Computed values

[r2SCAN+D3(BJ)] AsP in C2/m, #12, two-dimensional structure, 1-layer-thick film: cleavage energy E_cl = 0.24 J/m^2
[DFT (r2SCAN)] NiRhPdSn in I4̄m2, #119: N_3d(E_F) of Ni in states/(eV·Ni atom) = 1.25, N_4d(E_F) of Rh in states/(eV·Rh atom) = 0.71, N_4d(E_F) of Pd in states/(eV·Pd atom) = 0.30, N_5s(E_F) of Sn in states/(eV·Sn atom) = 0.019, N_5p(E_F) of Sn in states/(eV·Sn atom) = 0.19
[DFT (r2SCAN)] BiAlO₃ in Pcca, #54: conduction-band Fröhlich electron–phonon coupling constant = 2.14, binding energy of the electron polaron = 102 meV, effective mass of the electron polaron = 0.59 m₀, Fröhlich α (holes) = 3.79, polaron binding energy for holes = 186 meV, polaronic hole mass = 2.9 m₀
[r2SCAN+rVV10] C12H8ClFN4O7 in P-1: density of states effective mass for electrons = 8.1 m₀, effective density of states for electrons at T = 300 K = 5.7e+20 cm^-3, energy separation to the next conduction band = 0.05 eV, m_h* = 8.4 m₀, hole DOS mass m_dh = 7.8 m₀, valence band effective density of states N_v at 300 K = 5.5e+20 cm^-3